Computed values

1. TiFe₃Al₂ (P4/mmm, No. 123), -3.6% biaxial strain in the (001) plane: MS2 magnetization M 0.1 μB/atom
2. Ta₂FeCoRh₂Zn₂ (P-4m2, No. 115): r2SCAN meta-GGA mean Bader effective charge QB of Ta 1.28 e, mean Bader effective charge QB of Fe -0.24 e, mean Bader effective charge QB of Co -0.34 e, mean Bader effective charge QB of Rh -1.16 e, mean Bader effective charge QB of Zn 0.17 e
3. CaSbF₅ (C2/c, No. 15): r2SCAN meta-GGA EFG Vzz (Ca) -3.11 ×10²¹ V/m², EFG asymmetry parameter η at the Ca site 0.29, magnitude of the Ca quadrupole coupling constant 3.06 MHz, highest Ca NQR frequency 0.651 MHz, EFG Vzz (Sb) 10.9 ×10²¹ V/m², EFG asymmetry parameter η at the Sb site 0.60
4. Y₃Ru₂Ga (P4/mmm, No. 123): DFT-LDA mean density of states in a window of roughly ±0.2 eV centred on EF 0.523 states/eV per atom
5. LaLuO₃/PbHf₀.₇₅Sn₀.₂₅O₃ (substrate: BaSnO₃(001)): a dielectric-dependent hybrid + SOC valence band offset ΔEv (positive if lower in PbHf₀.₇₅Sn₀.₂₅O₃) -0.251 eV, calculated band gap Eg of LaLuO₃ 6.608 eV, calculated band gap Eg of PbHf₀.₇₅Sn₀.₂₅O₃ 3.322 eV
6. Zr₂Pd₉Bi (P4/mmm, No. 123): r2SCAN meta-GGA intraband plasma frequency 2.38 eV, vF,rms 3.38 ×10⁵ m/s, product of electrical resistivity ρ and carrier mean free path λ 32.0 ×10⁻¹⁶ Ω m², lowest free-carrier plasma energy 1.58 eV, ωp,max 2.69 eV, ρλ product along the best axis 25.3 ×10⁻¹⁶ Ω m²
7. Y₂Pt₄InGa₃ (P-4m2, No. 115): r2SCAN meta-GGA unscreened Drude plasma frequency ħω_p 4.59 eV, minimum Drude plasma frequency over polarization directions 3.77 eV, lowest plasmon frequency 13.79 eV, plasmonic quality factor −ε1/ε2 at 633 nm 0.49, fraction of incident sunlight absorbed by an opaque specimen 39 %, visible transmittance T_vis at a film thickness of 10 nm 38 %
8. zinc-blende Ge₀.₅Si₀.₅, phosphorus-for-germanium substitution: DD-RSH-CAM (remark: further charges may be stable) transition level ε(+1/0) measured from the VBM 0.98 eV, transition level ε(+1/0) measured down from the CBM 0.02 eV
9. Rb₂H₄AsPO₈ (C2, No. 5): r2SCAN meta-GGA calculated density 3.089 g/cc, mean nearest-neighbour (NN) spacing 1.451 angstrom, unit cell dimension a 10.87 angstrom, b lattice parameter 7.361 angstrom, unit-cell edge length c 7.723 angstrom, lattice parameter β (conventional cell) 134.6 °
10. AlV3O9 (C2/c), V vacancy, site 8f at 0.12 0.1 0.18: r²SCAN with HSE06 band edges (remark: further charges may be stable) transition level ε(+2/+1) measured from the VBM 1.05 eV, transition level ε(+2/+1) measured down from the CBM 2.85 eV, transition level ε(+1/−1) measured from the VBM 2.17 eV, transition level ε(+1/−1) measured down from the CBM 1.73 eV, transition level ε(−1/−2) measured from the VBM 3.23 eV, transition level ε(−1/−2) measured down from the CBM 0.67 eV
11. Sn₃S₂Te₄ (P3m1, No. 156): r²SCAN+rVV10 unit cell dimension a 3.967 angstrom, unit-cell edge length c 19.37 angstrom, calculated density 5.855 g/cc, mean nearest-neighbour (NN) spacing 2.812 angstrom
12. (001) RhPdP surface (Pnma, No. 62), Pd termination above P: r2SCAN meta-GGA outward relaxation of surface Pd atoms relative to the slab center -0.13 angstrom